## LiAc<sub>2</sub>MoO<sub>6</sub> in No. 14
r2SCAN+U results
mean spins with what they induce (Mo): 1 μB

## Li<sub>2</sub>NiMn<sub>2</sub>O<sub>6</sub> in No. 64
r2SCAN+U results
mean spins with what they induce (Ni): 2 μB
mean spins with what they induce (Mn): 3 μB

## BaEuCu<sub>2</sub>S<sub>2</sub>F<sub>2</sub> in No. 99
r2SCAN+U results
mean spins with what they induce (Eu): 6.99 μB

## Nb<sub>7</sub>Co<sub>6</sub> in No. 166
DFT-r2SCAN results
mean spins with what they induce (Co): 0.94 μB

## Gd(CN2)Cl in P21/m
DFT-r2SCAN results
mean spins with what they induce (Gd): 7 μB

## PtIrO<sub>4</sub> in No. 65
DFT-r2SCAN results
mean spins with what they induce (Ir): 0.99 μB

## Cs<sub>2</sub>NaHgF<sub>6</sub> in No. 225
DFT-r2SCAN results
mean spins with what they induce (Hg): 1 μB

## AcCuIrO<sub>5</sub> in No. 2
DFT-r2SCAN results
mean spins with what they induce (Cu): 0.73 μB

## In<sub>7</sub>IrVO<sub>8</sub> in No. 216
DFT-r2SCAN results
mean spins with what they induce (V): 1 μB

## In<sub>2</sub>CrCl<sub>2</sub>F<sub>2</sub> in No. 2
r2SCAN+U+rVV10 results
mean spins with what they induce (Cr): 4 μB

## Cs2LaGdS4 in P-3m1
r2SCAN+rVV10 results
mean spins with what they induce (Gd): 7 μB

## Y<sub>2</sub>CuO<sub>4</sub> in No. 139
DFT-r2SCAN results
mean spins with what they induce (Cu): 0.59 μB

## K<sub>3</sub>FeO<sub>3</sub> in No. 12
DFT-r2SCAN results
mean spins with what they induce (Fe): 4.87 μB

## RbCoVSe<sub>3</sub> in No. 11
DFT-r2SCAN results
mean spins with what they induce (Co): 2.36 μB
mean spins with what they induce (V): 1.74 μB

## K<sub>2</sub>BaOsO<sub>5</sub> in No. 71
DFT-r2SCAN results
mean spins with what they induce (Os): 1.56 μB

## Cs<sub>2</sub>Co<sub>3</sub>CrF<sub>12</sub> in No. 166
DFT-r2SCAN results
mean spins with what they induce (Co): 3.31 μB
mean spins with what they induce (Cr): 2.95 μB